| Crystal | Space group | System | Method | Remark | Result |
|---|---|---|---|---|---|
| CaZnF4 | I41/a | self-trapped hole | r2SCAN | - | trapping energy E_trap 1.55 eV; energy level above the valence band maximum 4.54 eV; strain energy of the distorted lattice 2.99 eV |
| OPb | Imm2 | - | r²SCAN+rVV10 | - | electron density-of-states effective mass 0.56 mₑ; electron effective density of states (Nc) at 300 K 1e+19 cm⁻³; energy separation to the next conduction band 1.04 eV; m_h 1.1 mₑ; valence-band density-of-states effective mass 1.7 mₑ; N_v at 300 K 5.4e+19 cm⁻³ |
| MoNi3Pt4 | I4/mmm | - | r2SCAN | - | d ln M/d ln V 2.46; bulk modulus (K) 246 GPa |
| As₅FLa₆ | C2/m | - | r²SCAN+rVV10 | - | Bader partial charge averaged over La sites 1.61 e; Bader partial charge averaged over As sites -1.75 e; Bader partial charge averaged over F sites -0.90 e |
| Ir₄V₃Zn | P4/mmm | - | r2SCAN | - | N(E_F) including spin-orbit coupling 0.64 per eV per atom; cohesive energy with SOC 5.63 eV atom⁻¹ |
| Br₅LaTl₂(011) slab | Pnma | - | r²SCAN+rVV10 | - | surface energy per unit area 0.3 J/m^2 |
| CrHoO₆Te | P3̄1c | - | r²SCAN+U | - | Cr spin moment magnitude (with SOC, without 4f moments) 2.43 μ_B |
| BiO₃Zn | R3 | - | r²SCAN shifted to the HSE06 gap | - | theoretical absorption onset energy minus bandgap 0.78 eV; threshold energy for direct absorption of 10 per micrometer 2.25 eV; direct optical absorption coefficient α at λ = 589 nm 0.00 per μm; limiting efficiency of a 0.5-micrometre-thick solar cell based on the direct absorption spectrum 10.3 % |
| Ga₃MnRh₄ | R3̄m | - | r²SCAN + SOC | - | MAE/V -0.38 MJ/m³; magneto-crystalline anisotropy energy E_MCA -0.26 meV per magnetic atom; spin contribution to the magnetization 0.50 T |
| Im-3m Li(110) on Fm-3m Cs2ZrCl6(110) | - | - | r²SCAN+rVV10 | this method failed a lab check: work of separation | W_sep 0.34 J/m^2 |
| CaO₃Te | P2₁ | - | r2SCAN | - | powder SHG coefficient 1.21 pm/V; largest nonlinear optical coefficient d with fundamental and second harmonic polarised in the same direction 2.03 pm/V; Miller coefficient 0.101 pm/V |
| CuAl2AsSe2 | I-4m2 | - | r2SCAN | - | rigidity modulus 34.7 GPa; E 89.9 GPa; Poisson's ratio σ 0.30; ρ 4.40 g/cm3; bulk modulus (K) 73.2 GPa; universal anisotropy index (5G_V/G_R + K_V/K_R − 6) 0.64 |
| CoFeSi(100) slab | Pnma | - | r2SCAN | - | workfunction 4.4 eV |
| Bi₂InO₆Y | P2₁/c | - | r2SCAN | - | yttrium phonon band centre 186 cm^-1; bismuth phonon band centre 105 cm^-1; indium phonon band centre 168 cm^-1; oxygen phonon band centre 355 cm^-1 |
| Cd₃STe₂ | P3m1 | at 300 K | r²SCAN+rVV10 | - | a-axis κ_ph within one 100 nm crystallite 1.9 W m⁻¹ K⁻¹; κ_L along b in a single 100 nm grain 1.9 W m⁻¹ K⁻¹; lattice thermal conductivity κ_L of an individual 100 nm crystallite along the c axis 1.4 W m⁻¹ K⁻¹ |
| InAs (100) on top of ZnTe (100), coincidence cell 2 | - | - | HSE06 | - | E_v(InAs) - E_v(ZnTe) -0.18 eV |
| rhombohedral AlBiO₃ | - | - | r²SCAN+SOC | - | theoretical largest energy gap near the Fermi level 3.079 eV; theoretical E_gap (HOMO-LUMO) 3.079 eV |
| Na₂O₃S | P3̄ | - | r2SCAN | - | elastic stiffness constant C15 -1.6 GPa |
| La2Zr2O7 | Cmc21 | (100) surface, ending in La2Zr2O7 over La2Zr2O7 | r2SCAN | - | offset of occupied surface levels above the VB edge 0.29 eV; isotropic surface stress f (tensile positive) 1.2 N/m |
| Ni₂NpSi₂ | I4/mmm | - | rMS-RPBEl | - | maximum spin magnetic moment on a single atom 3.441 μ_B |
| B19 PtV | Pmma | at 10 GPa | LDA | - | density of states within about 0.2 eV of the Fermi energy 0.942 states/eV per atom; average Fermi velocity 3.270 10⁵ m/s |
| C10H2I2O2S2 | P21/c | - | rVV10 | doubtful | hole effective mass (harmonic mean over directions) 1.371 mₑ |
| Rb4PaNp3Te8 | R-3m | - | r²SCAN+rVV10 | - | ρλ along the worst axis 306 ×10⁻¹⁶ Ω m²; transport spin polarisation 100 % |
| Eu₂F₇Rb | Cmmm | - | r2SCAN | - | energy above the hull (EAH) 58 meV atom⁻¹; E_coh 4.88 eV atom⁻¹; ρ 4.70 g/cm3 |
| CaMg₄Sr₃ | P4/mmm | - | r2SCAN | - | C_abs/V of a small sphere in water (400–700 nm) 35 μm²/μm³; C_abs/V of a small sphere in water (700–1350 nm) 9.6 μm²/μm³ |
| AlAuS₂ | R3̄m | electrons | HSE06 + SOC | - | 900 K Seebeck coefficient when doped to 1e+18 carriers per cubic centimeter -593 μV K⁻¹; 900 K Seebeck coefficient when doped to 1e+19 carriers per cubic centimeter -395 μV K⁻¹; 900 K Seebeck coefficient when doped to 1e+20 carriers per cubic centimeter -205 μV K⁻¹; 900 K Seebeck coefficient when doped to 1e+21 carriers per cubic centimeter -65 μV K⁻¹ |
| Al₃Ca₅Ga₂Sn | P6̄m2 | - | r2SCAN | - | volume 24 A^3/atom |
| K₂MgSe₂ | Ibam | - | r²SCAN+rVV10 | - | volume 30 A^3/atom |
| HfSn₂Zr₉ | P4/mmm | - | r2SCAN | - | spectral width of the hyperbolic regime 0.00 eV; mean imaginary dielectric constant ε₂ due to interband transitions at wavelengths of 800 to 2500 nm 54 |
| AgScPaS4 | Imma | - | r2SCAN | - | average QTAIM atomic volume of Ag 23.2 Å^3; average QTAIM atomic volume of Sc 10.2 Å^3; average QTAIM atomic volume of Pa 20.2 Å^3; average QTAIM atomic volume of S 28.7 Å^3 |
| O₆PbVW | C2 | - | r²SCAN+U | - | volume 14 A^3/atom |
| As₂CuO₇Sc | C2 | - | r2SCAN | - | Fröhlich polaron constant α of conduction electrons 1.98; electron polaron stabilization energy 101 meV; m*_pol (electron) 0.69 mₑ; mean longitudinal optical phonon energy 49 meV |